[HSE06+SOC] ordered Sr0.8Ca0.2Te (space group No. 139), holes: maximum power factor divided by relaxation time at room temperature = 5.0 ×10¹⁰ W/(m K² s), maximum power factor divided by relaxation time at 600 K = 12 ×10¹⁰ W/(m K² s), maximum power factor divided by relaxation time at 900 K = 20 ×10¹⁰ W/(m K² s)